Ag5AuTe4 (C2/m) / r²SCAN+rVV10 / mean atoms-in-molecules (AIM) basin volume for Ag: 19.6 Å^3 / mean atoms-in-molecules (AIM) basin volume for Au: 22.4 Å^3 / mean atoms-in-molecules (AIM) basin volume for Te: 34.7 Å^3
Ge3Sb2O9 (P63/m), self-trapped hole (STH) / r²SCAN+rVV10 / EST: 0.10 eV / Et − Ev: 0.77 eV / distortion energy E_dist: 0.67 eV
TiCuZnCd (Pmmm), keeping the TiCuZnAl lattice / PET-OMAD-S (machine-learned potential) / softest optical mode frequency at q = 0 (negative if unstable): 95.14 cm⁻¹
Sb2Se3 (diantimony triselenide) (P-1) / HSE06+D3(BJ) / calculated smallest valence-to-conduction band gap at the same k-point: 1.879 eV; vs observed: Sb2Se3 (phase not stated): smallest direct gap 1.17 eV (polycrystal, stoichiometric)
CdSbP (C2), hydrogen interstitial defect (H_i) / r²SCAN+rVV10 with HSE06 band edges / (+/0) charge transition level above the VBM: 0.70 eV / (+/0) charge transition level below the CBM: 0.01 eV
CuAl2Se4 (I-42m) / r²SCAN / hyperbolic bandwidth: 0.47 eV / average interband ε₂ between 800 and 2500 nm: 2.5
monoclinic MgV2O6(10-1) on hexagonal CdSe(10-10) / r²SCAN+rVV10 / work of separation (WoS): 0.319 J/m² / shortest distance across the interface: 2.37 Å / interface dipole potential: -0.300 eV
Li2CN2 (I4/mmm), Li vacancy / r²SCAN with HSE06 band edges (remark: further charges may be stable) / full width at half maximum of the emission band at 300 K for electron capture at charge 0: 0.64 eV
LaNiGe (I41md) / r²SCAN / electron occupation of the 5d subshell per lanthanum atom: 2.1 / normalized first moment of the occupied La 5d projected density of states about EF: -2.37 eV / electron occupation of the 4f subshell per lanthanum atom: 0.2 / normalized first moment of the occupied La 4f projected density of states about EF: -1.49 eV / electron occupation of the 3d subshell per nickel atom: 8.9 / normalized first moment of the occupied Ni 3d projected density of states about EF: -1.77 eV
cubic ScN(100) on hexagonal AlN(10-10) / r²SCAN+rVV10 / work of separation (WoS): 1.81 J/m² / shortest distance across the interface: 1.98 Å / interface dipole potential: -0.704 eV
FeCo3 (P21/m) / r²SCAN / cell volume per atom: 11.2 A^3/atom
WMoRh4 (C2/m) / r²SCAN / imaginary part of the interband dielectric function at 3 eV: 32 / imaginary part of the interband dielectric function at 5 eV: 8.8